Within GGA-PBEsol, AuSbO2 (space group P63/mmc) (remark: without LO-TO splitting) is found to have a highest zone-center phonon frequency of 605 cm⁻¹.
Within PET-OMAD-S (machine-learned potential), MgHgSe2 (space group Pmn2_1) (remark: without LO-TO splitting) is found to have a highest zone-center phonon frequency of 252 cm⁻¹.
BiTeF (space group P3m1) was studied in rev-vdW-DF2 (remark: without LO-TO splitting), where its highest zone-center phonon frequency equals 172 cm⁻¹.
GePb5C2 (space group R3m) was studied in PET-MAD-S 1.6 (machine-learned potential) (remark: without LO-TO splitting), where its highest zone-center phonon frequency equals 642 cm⁻¹.
ZnSb2 (space group P2_1/c) was studied in r2SCAN+rVV10 (remark: without LO-TO splitting), where its highest zone-center phonon frequency equals 222 cm⁻¹.
Bi8Te3 (space group R-3m) was studied in GFN1-xTB (tight binding) (remark: without LO-TO splitting), where its highest zone-center phonon frequency equals 173 cm⁻¹.
Ba2SH2 (space group P-3m1) (at 6 GPa) was studied in GGA-PBEsol (remark: without LO-TO splitting), where its highest zone-center phonon frequency equals 837 cm⁻¹.
Within rVV10, Ge2S3Te (space group P3m1) (remark: without LO-TO splitting) is found to have a highest zone-center phonon frequency of 358 cm⁻¹.
Mg2RuSn (space group P6_3/mmc) was studied in MACE-MPA-0 (machine-learned potential) (remark: without LO-TO splitting), where its highest zone-center phonon frequency equals 255 cm⁻¹.
Ca2ZrTiSi2O10 (space group P-1) was studied in r2SCAN meta-GGA (remark: without LO-TO splitting), where its highest zone-center phonon frequency equals 986 cm⁻¹.
Pb4Ga4GeS12 (space group P-42_1c) (+1.2% biaxial strain in the (001) plane) was studied in r2SCAN meta-GGA (remark: without LO-TO splitting), where its highest zone-center phonon frequency equals 398 cm⁻¹.
Within r2SCAN+D3(BJ), SnPtS3Se (space group Cm) (remark: without LO-TO splitting) is found to have a highest zone-center phonon frequency of 334 cm⁻¹.
scandium(III) selenide (Sc2Se3) (space group C2/c) was studied in GGA-PBEsol (remark: without LO-TO splitting), where its highest zone-center phonon frequency equals 304 cm⁻¹.
Sc4As3Te (space group Cmmm) was studied in GGA-PBEsol (remark: without LO-TO splitting), where its highest zone-center phonon frequency equals 279 cm⁻¹.
Within MACE-MPA-0 (machine-learned potential), BaPt3 (space group R-3m) (-1.5% uniaxial strain along [11-20]) (remark: without LO-TO splitting) is found to have a highest zone-center phonon frequency of 172 cm⁻¹.
GaAl3BAs5 (space group R3m) (+0.75% biaxial strain in the (0001) plane) was studied in r2SCAN meta-GGA (remark: without LO-TO splitting), where its highest zone-center phonon frequency equals 630 cm⁻¹.
Within r2SCAN meta-GGA, Sr2N2Cl (space group C2/c) (-2% biaxial strain in the (001) plane) (remark: without LO-TO splitting) is found to have a highest zone-center phonon frequency of 1276 cm⁻¹.
Within r2SCAN+rVV10, CsSm2Ag3Te5 (space group Cmcm) (remark: without LO-TO splitting) is found to have a highest zone-center phonon frequency of 153 cm⁻¹.
Within PET-OMAD-S (machine-learned potential), MgLi2SnTe4 (space group I-4) (remark: without LO-TO splitting) is found to have a highest zone-center phonon frequency of 333 cm⁻¹.
TaCo4Al3 (space group I4/mmm) was studied in EAM (force field) (remark: without LO-TO splitting), where its highest zone-center phonon frequency equals 296 cm⁻¹.
Within r2SCAN meta-GGA, Lu2Ag2Se3S (space group Cm) (at 2 GPa) (remark: without LO-TO splitting) is found to have a highest zone-center phonon frequency of 297 cm⁻¹.
Within PET-OMAD-S (machine-learned potential), Na2InSbI6 (space group R3) (remark: without LO-TO splitting) is found to have a highest zone-center phonon frequency of 142 cm⁻¹.
Within GGA-PBEsol, BeMg4Se5 (space group I-4) (remark: without LO-TO splitting) is found to have a highest zone-center phonon frequency of 452 cm⁻¹.
Within r2SCAN+D4, CsLiTeCl6 (space group P312) (remark: without LO-TO splitting) is found to have a highest zone-center phonon frequency of 306 cm⁻¹.
hafnium tungstate (HfW2O8) (space group P-3m1) was studied in rVV10 (remark: doubtful: it relaxed to a cell whose proportions differ from the given one's by over 8%; without LO-TO splitting), where its highest zone-center phonon frequency equals 1010 cm⁻¹.
Within DFT-LDA, Zn4S2SeTe (space group Cm) (remark: without LO-TO splitting) is found to have a highest zone-center phonon frequency of 308 cm⁻¹.
Within GGA-PBEsol, NbCo2Ni (space group P4/mmm) (remark: without LO-TO splitting) is found to have a highest zone-center phonon frequency of 269 cm⁻¹.
Cs3ClBr2 (space group P-3m1) was studied in vdW-DF3-opt2 (remark: without LO-TO splitting), where its highest zone-center phonon frequency equals 128 cm⁻¹.
Within GGA-PBEsol, La4Hf (space group R-3m) (at 2 GPa) (remark: without LO-TO splitting) is found to have a highest zone-center phonon frequency of 110 cm⁻¹.
BaLaHf2O6 (space group P4/mmm) was studied in GGA-PBEsol (remark: without LO-TO splitting), where its highest zone-center phonon frequency equals 736 cm⁻¹.
W2GaC (space group R3m) (-1.2% biaxial strain in the (0001) plane) was studied in PET-OMAD-S (machine-learned potential) (remark: without LO-TO splitting), where its highest zone-center phonon frequency equals 685 cm⁻¹.
Within GGA-PBEsol, YAlPAs (space group R3m) (remark: without LO-TO splitting) is found to have a highest zone-center phonon frequency of 418 cm⁻¹.